* Ti2AuZn in No. 47: r²SCAN unit-cell volume (4 atoms) 64.56 Å³
* BaSrSn2Se6 in No. 44: PBEsol unit cell volume 569.2 Å³, number of formula units Z 2
* KLaTi2O6 in No. 123: mBEEF conventional cell volume 119.6 Å³, number of atoms in the cell 10
* Zn4Cd6SeSTe8 in No. 1: PBEsol unit cell volume (20 atoms) 598.9 Å³
* Ir3CuAl4 in No. 123: SevenNet-l3i5 (machine-learned potential) (remark: doubtful: it relaxed to a cell whose proportions differ from the given one's by over 8%) unit cell volume 109.6 Å³, number of atoms in the cell 8
* YNb2Ge2 in No. 69: r²SCAN conventional cell volume 390.1 Å³, number of formula units Z 4, volume per atom 19.50 Å³
* ZnRh2 in No. 227: PET-OMat-S (machine-learned potential) unit cell volume 372.5 Å³, number of formula units Z 8
* CaPtAl in Pnma: r²SCAN volume of the conventional unit cell 238.2 Å³, number of atoms in the cell 12, volume per atom 19.85 Å³
* MoWPt8 in P4/m: PBEsol unit-cell volume 149.7 Å³, number of atoms in the cell 10, volume per atom 14.97 Å³
* NbI5 (niobium(V) iodide) in No. 2: r2SCAN+D3(BJ) conventional cell volume (12 atoms) 467.6 Å³, volume per atom 38.97 Å³
* body-centered tetragonal zinc monoxide: RPBE volume of the conventional unit cell (8 atoms) 107.9 Å³, volume per atom 13.49 Å³
* Y4Cu2LiAgC2 in I4/mmm: PBEsol unit cell volume (20 atoms) 367.9 Å³